DFT results

With r2SCAN, we obtain for trigonal Ba₂CaBi₂ (P-3m1, No. 164) a unit cell volume (5 atoms) of 216.8 Å³. Calculations on MnCo3 (I4/mmm) with MACE-MPA-0 (machine-learned potential) yield a unit cell volume (16 atoms) of 179.7 Å³ and a volume per atom of 11.23 Å³. With SevenNet-l3i5 (machine-learned potential), we obtain for orthorhombic Ni₆Sn₄InBi (Amm2, No. 38) a unit cell volume of 429.1 Å³, a number of atoms in the cell of 24 and a volume per atom of 17.88 Å³. With vdW-DF2, we obtain for Zn3As2 (P42/nmc) a unit cell volume (Z = 8) of 972.8 Å³.